DFT results

Formula & Symmetry & Functional & Remark & Result & lab value \\
\hline
Hf & P63/mmc & DFT-r2SCAN & - & lattice vibrational entropy at 50 K 7.4 J/(mol K); lattice vibrational entropy at 100 K 19.8 J/(mol K); lattice vibrational entropy at 200 K 35.6 J/(mol K); lattice vibrational entropy at 298 K 45.3 J/(mol K); lattice vibrational entropy at 600 K 62.5 J/(mol K); lattice vibrational entropy at 1000 K 75.3 J/(mol K) & Hf (α hexagonal): standard entropy = 43.6 J/(mol K) \\
NiCo4Ti5 & P4/mmm & DFT-r2SCAN & - & energy above hull (E_hull) 18 meV per atom; energy of cohesion 5.09 eV/atom; density of states at the Fermi level 0.71 per eV per atom; unrenormalised electronic heat capacity coefficient 16.7 mJ/(mol K²); density 6.64 g cm⁻³ & - \\
FeTaGe & Pnma & DFT-r2SCAN & - & energy above hull (E_hull) 0.0 meV per atom; energy of cohesion 5.78 eV/atom; density of states at the Fermi level 0.44 per eV per atom; unrenormalised electronic heat capacity coefficient 3.09 mJ/(mol K²); density 11.79 g cm⁻³; formation energy with SOC -0.276 eV/atom & - \\
HoAuSn & P63mc & DFT-r2SCAN & 4f levels left out & energy above hull (E_hull) 64 meV per atom; density of states at the Fermi level 0.11 per eV per atom; unrenormalised electronic heat capacity coefficient 0.81 mJ/(mol K²); density 11.47 g cm⁻³; formation energy with SOC -0.907 eV/atom & - \\
β-cristobalite SiO2 & I-42d & DFT-PBEsol & - & average linear CTE at 300 K 11.37 10⁻⁶/K; in-plane (⊥ c) coefficient of linear thermal expansion at 300 K 17.54 10⁻⁶/K; linear expansion coefficient α_∥c at 300 K -0.979 10⁻⁶/K; Grüneisen γ(300 K) 0.433; C_p(300 K) 45.45 J/(mol K); absolute entropy at 298.15 K 42.81 J/(mol K) & SiO2 (amorphous, fused silica): linear thermal expansion coefficient = 0.56 10⁻⁶/K (350 K); SiO2 (low quartz, P3121): linear thermal expansion coefficient = 14 10⁻⁶/K (along c, 273 to 833 K); SiO2 (low tridymite): heat capacity = 44.7 J/(mol K) (298 K); SiO2 (phase not stated): linear thermal expansion coefficient = 14.2 10⁻⁶/K (single crystal, in the basal plane); SiO2 (α-quartz, P3121): Grüneisen parameter = 0.668 (293 K, from measured expansion, bulk modulus and heat capacity); SiO2 (γ-tridymite): standard entropy = 10.4 cal/(mol K) (298 K, low-temperature form, below 390 K) \\
Ti4CuTe8 & F-43m & PBEsol+DMFT & - & Sommerfeld coefficient 26.38 mJ/(mol K²) & - \\
FeMg4O5 & P-1 & r²SCAN+U & - & lattice vibrational entropy at 50 K 2 J/(mol K); lattice vibrational entropy at 100 K 19 J/(mol K); lattice vibrational entropy at 200 K 84 J/(mol K); lattice vibrational entropy at 298 K 150 J/(mol K); lattice vibrational entropy at 600 K 300 J/(mol K); lattice vibrational entropy at 1000 K 422 J/(mol K) & - \\
Fe2CeGeN & Cmcm & DFT-r2SCAN & - & energy above hull (E_hull) 20 meV per atom; energy of cohesion 5.09 eV/atom; density of states at the Fermi level 0.61 per eV per atom; unrenormalised electronic heat capacity coefficient 7.20 mJ/(mol K²); density 7.55 g cm⁻³ & - \\